DFT results

When CeCd2MnO6 (P21/c) is calculated with r2SCAN+U, the mean Bader atomic volume of cerium is 15.0 Å³, the mean Bader atomic volume of cadmium is 14.2 Å³, the mean Bader atomic volume of manganese is 6.7 Å³ and the mean Bader atomic volume of oxygen is 12.0 Å³.
When tetragonal Sc-Pt-Sn compound ScPt₉Sn₂ (P4/mmm, tetragonal) is calculated with DFT-r2SCAN, the mean Bader atomic volume of scandium is 9.1 Å³, the mean Bader atomic volume of platinum is 17.5 Å³ and the mean Bader atomic volume of tin is 13.5 Å³.
When monoclinic Hf-Cu compound Hf₂Cu (C2/m, monoclinic) is calculated with DFT-r2SCAN, the mean Bader atomic volume of hafnium is 18.7 Å³ and the mean Bader atomic volume of copper is 18.9 Å³.
When RaCaAs2 (P-6m2) is calculated with r2SCAN+rVV10, the mean Bader atomic volume of radium is 34.4 Å³, the mean Bader atomic volume of calcium is 15.5 Å³ and the mean Bader atomic volume of arsenic is 40.4 Å³.
We ran r2SCAN+U on monoclinic KCu₂H₃Se₂O₁₀ (C2/m, monoclinic) and found that its mean Bader atomic volume of potassium is 18.2 Å³, its mean Bader atomic volume of copper is 9.2 Å³, its mean Bader atomic volume of hydrogen is 1.7 Å³, its mean Bader atomic volume of selenium is 8.1 Å³ and its mean Bader atomic volume of oxygen is 14.7 Å³.
We ran DFT-r2SCAN on tetragonal Co-Rh-Zn compound CoRh₂Zn (P4/mmm, tetragonal) and found that its mean Bader atomic volume of cobalt is 10.2 Å³, its mean Bader atomic volume of rhodium is 15.9 Å³ and its mean Bader atomic volume of zinc is 10.7 Å³.
When ZrFePt6 (P4/mmm) is calculated with DFT-r2SCAN, the mean Bader atomic volume of zirconium is 11.2 Å³, the mean Bader atomic volume of iron is 9.8 Å³ and the mean Bader atomic volume of platinum is 17.1 Å³.
When NdAgPb (P63mc) is calculated with DFT-r2SCAN, the mean Bader atomic volume of neodymium is 22.2 Å³, the mean Bader atomic volume of silver is 24.5 Å³ and the mean Bader atomic volume of lead is 32.2 Å³.
When orthorhombic Sc-Ru-Al compound ScRu₂Al (Imm2, orthorhombic) is calculated with DFT-r2SCAN, the mean Bader atomic volume of scandium is 9.7 Å³, the mean Bader atomic volume of ruthenium is 21.1 Å³ and the mean Bader atomic volume of aluminum is 8.0 Å³.
We ran DFT-r2SCAN on monoclinic Ni-Pd-Cu compound Ni₂PdCu₅ (C2/m, monoclinic) and found that its mean Bader atomic volume of nickel is 11.3 Å³, its mean Bader atomic volume of palladium is 15.1 Å³ and its mean Bader atomic volume of copper is 11.1 Å³.
We ran DFT-r2SCAN on Ba2CrUS6 (C2/m) and found that its mean Bader atomic volume of barium is 26.5 Å³, its mean Bader atomic volume of chromium is 9.6 Å³, its mean Bader atomic volume of uranium is 17.8 Å³ and its mean Bader atomic volume of sulfur is 27.0 Å³.
When Ti2RhPd (P4/mmm) is calculated with DFT-r2SCAN, the mean Bader atomic volume of titanium is 10.3 Å³, the mean Bader atomic volume of rhodium is 19.7 Å³ and the mean Bader atomic volume of palladium is 20.2 Å³.
When cubic silver tantalum selenide Ag₃TaSe₄ (P4̄3m, cubic) is calculated with r2SCAN+rVV10, the mean Bader atomic volume of silver is 23.4 Å³, the mean Bader atomic volume of tantalum is 15.2 Å³ and the mean Bader atomic volume of selenium is 35.3 Å³.
When monoclinic La₄AuTe₂Se (P2/m, monoclinic) is calculated with r2SCAN+rVV10, the mean Bader atomic volume of lanthanum is 24.0 Å³, the mean Bader atomic volume of gold is 38.3 Å³, the mean Bader atomic volume of tellurium is 41.8 Å³ and the mean Bader atomic volume of selenium is 33.9 Å³.
When face-centered cubic argon is calculated with r2SCAN+rVV10, the mean Bader atomic volume of argon is 33.8 Å³.
We ran DFT-r2SCAN on orthorhombic calcium gold germanide Ca₄Au₃Ge (Pmm2, orthorhombic) and found that its mean Bader atomic volume of calcium is 14.7 Å³, its mean Bader atomic volume of gold is 35.6 Å³ and its mean Bader atomic volume of germanium is 34.8 Å³.
When cubic copper cobalt iron selenide CuCo₄FeSe₈ (F4̄3m, cubic) is calculated with DFT-r2SCAN, the mean Bader atomic volume of copper is 15.1 Å³, the mean Bader atomic volume of cobalt is 10.3 Å³, the mean Bader atomic volume of iron is 13.7 Å³ and the mean Bader atomic volume of selenium is 22.6 Å³.
We ran DFT-r2SCAN on trigonal LiAgGeF₆ (P3̄1c, trigonal) and found that its mean Bader atomic volume of lithium is 2.9 Å³, its mean Bader atomic volume of silver is 20.4 Å³, its mean Bader atomic volume of germanium is 5.5 Å³ and its mean Bader atomic volume of fluorine is 14.5 Å³.
When tetragonal Ba-Ga-Al compound BaGa₂Al₂ (I4/mmm, tetragonal) is calculated with DFT-r2SCAN, the mean Bader atomic volume of barium is 26.0 Å³, the mean Bader atomic volume of gallium is 27.4 Å³ and the mean Bader atomic volume of aluminum is 15.7 Å³.
When tetragonal Ti-Pd-Pt compound Ti₂PdPt (P4/mmm, tetragonal) is calculated with DFT-r2SCAN, the mean Bader atomic volume of titanium is 10.3 Å³, the mean Bader atomic volume of palladium is 18.8 Å³ and the mean Bader atomic volume of platinum is 22.2 Å³.
We ran r2SCAN+rVV10 on trigonal cesium lead mercury chloride Cs₃PbHg₂Cl₉ (P3̄m1, trigonal) and found that its mean Bader atomic volume of cesium is 39.7 Å³, its mean Bader atomic volume of lead is 22.1 Å³, its mean Bader atomic volume of mercury is 19.1 Å³ and its mean Bader atomic volume of chlorine is 32.1 Å³.
When C7H16B9N (Cc) is calculated with r2SCAN+rVV10, the mean Bader atomic volume of carbon is 10.5 Å³, the mean Bader atomic volume of hydrogen is 8.7 Å³, the mean Bader atomic volume of boron is 5.9 Å³ and the mean Bader atomic volume of nitrogen is 13.0 Å³.
When orthorhombic Ag-Au compound AgAu₅ (Amm2, orthorhombic) is calculated with DFT-r2SCAN, the mean Bader atomic volume of silver is 15.5 Å³ and the mean Bader atomic volume of gold is 17.9 Å³.
When PSe2 (C2/m) is calculated with r2SCAN+rVV10, the mean Bader atomic volume of phosphorus is 18.7 Å³ and the mean Bader atomic volume of selenium is 26.0 Å³.